According to DFT-r2SCAN, ThNi (space group Pnma) has a volume-normalised absorption cross-section of a small spherical particle in water over 400–700 nm of 14 μm²/μm³ and a volume-normalised absorption cross-section of a small spherical particle in water over 700–1350 nm of 3.6 μm²/μm³.

At the DFT-r2SCAN level, BaZn9Al4 (space group I4/mcm) shows a volume-normalised absorption cross-section of a small spherical particle in water over 400–700 nm of 8.8 μm²/μm³ and a volume-normalised absorption cross-section of a small spherical particle in water over 700–1350 nm of 2.3 μm²/μm³.

At the DFT-r2SCAN level, VRu3 (space group P63/mmc) shows a volume-normalised absorption cross-section of a small spherical particle in water over 400–700 nm of 5.7 μm²/μm³ and a volume-normalised absorption cross-section of a small spherical particle in water over 700–1350 nm of 2.8 μm²/μm³.

According to DFT-r2SCAN, tetragonal Pt2RhTi5 (space group P-4m2, No. 115) has a volume-normalised absorption cross-section of a small spherical particle in water over 400–700 nm of 12 μm²/μm³ and a volume-normalised absorption cross-section of a small spherical particle in water over 700–1350 nm of 4.1 μm²/μm³.

At the DFT-r2SCAN level, monoclinic Ga3Ag3Y (space group P21/m, No. 11) shows a volume-normalised absorption cross-section of a small spherical particle in water over 400–700 nm of 13 μm²/μm³ and a volume-normalised absorption cross-section of a small spherical particle in water over 700–1350 nm of 3.8 μm²/μm³.

According to DFT-r2SCAN, orthorhombic Ga4Ca3Ge4 (space group Immm, No. 71) has a volume-normalised absorption cross-section of a small spherical particle in water over 400–700 nm of 12 μm²/μm³ and a volume-normalised absorption cross-section of a small spherical particle in water over 700–1350 nm of 3.9 μm²/μm³.

At the DFT-r2SCAN level, Mg2Au8Ge (space group Immm) shows a volume-normalised absorption cross-section of a small spherical particle in water over 400–700 nm of 19 μm²/μm³ and a volume-normalised absorption cross-section of a small spherical particle in water over 700–1350 nm of 3.3 μm²/μm³.

At the DFT-r2SCAN level, hexagonal GaZnHf (space group P63/mmc, No. 194) shows a volume-normalised absorption cross-section of a small spherical particle in water over 400–700 nm of 12 μm²/μm³ and a volume-normalised absorption cross-section of a small spherical particle in water over 700–1350 nm of 4.9 μm²/μm³.

At the r²SCAN+U level, tetragonal NiSr2O3F (space group I4mm, No. 107) shows a volume-normalised absorption cross-section of a small spherical particle in water over 400–700 nm of 9.5 μm²/μm³ and a volume-normalised absorption cross-section of a small spherical particle in water over 700–1350 nm of 14 μm²/μm³.

According to DFT-r2SCAN, tetragonal Sn4ZnIr3Sr2 (space group P-4m2, No. 115) has a volume-normalised absorption cross-section of a small spherical particle in water over 400–700 nm of 27 μm²/μm³ and a volume-normalised absorption cross-section of a small spherical particle in water over 700–1350 nm of 6.0 μm²/μm³.

At the DFT-r2SCAN level, Ti3Mn2Ga3 (space group P-62m) shows a volume-normalised absorption cross-section of a small spherical particle in water over 400–700 nm of 14 μm²/μm³ and a volume-normalised absorption cross-section of a small spherical particle in water over 700–1350 nm of 4.0 μm²/μm³.

According to DFT-r2SCAN, tetragonal AgZr8 (space group I4/mmm, No. 139) has a volume-normalised absorption cross-section of a small spherical particle in water over 400–700 nm of 17 μm²/μm³ and a volume-normalised absorption cross-section of a small spherical particle in water over 700–1350 nm of 4.4 μm²/μm³.